DFT results

GaHfTa (Ima2, orthorhombic)
functional: DFT-r2SCAN
density of states at the Fermi level with spin-orbit coupling: 0.35 per eV per atom

TiIr5Al4 (P4/mmm)
functional: DFT-r2SCAN
density of states at the Fermi level with spin-orbit coupling: 0.23 per eV per atom
cohesive energy per atom with spin-orbit coupling (SOC): 6.11 eV/atom